First-principles data

* B2ErNi2 [C2/c, monoclinic], (021) slab, non-spin-polarized: r2SCAN electron work function 4.16 eV
* CdCs2O4Sn [I-4, tetragonal]: r²SCAN shifted to the HSE06 gap long-wavelength refractive index 1.83, ε_∞ 3.35, 589 nm refractive index 1.88, Δn(λ → ∞) 0.041, double refraction for 589 nm light 0.041, reciprocal dispersive power 21